DFT results

1. FeCo3Ni3 [R3m]: DFT-PBEsol volume per atom 10 Å³/atom
2. In6WO12 [No. 148]: DFT (r2SCAN) slope of E_g(T) at T = 300 K -1.04 meV/K, band gap ZPR -552 meV, vibrational correction to the energy gap at 300 K including zero-point motion -737 meV, E_g(300 K) − E_g(0 K) -185 meV, average electronic contribution to the dielectric constant 4.80
3. InGeSe [No. 166]: a photovoltaic cell's simulation (drift-diffusion, with HSE06's gap and AMSET on r2SCAN's bands) monochromatic cell efficiency η at 638 nm 14.8 %, fill factor (FF) under a 638 nm laser 71 %, short-circuit responsivity under a 638 nm laser 490 mA/W, open-circuit photovoltage under laser excitation at 638 nm 0.43 V
4. Mg4RhPt3 [No. 123]: DFT (r2SCAN) enthalpy of formation -0.8 eV atom⁻¹